* trigonal Hf2TiSiC4 in P3m1: mBJ calculated min. direct gap 1.698 eV
* rhombohedral PdPbBr6 in R-3m, on the lattice of PdPbCl6: BEEF-vdW (remark: doubtful: it relaxed to a cell whose proportions differ from the given one's by over 8%) calculated min. direct gap 0.076 eV